Calculated properties

HfZr2NbN4 in P2/m, no. 10 by r²SCAN => cell volume per atom 11.6 A^3/atom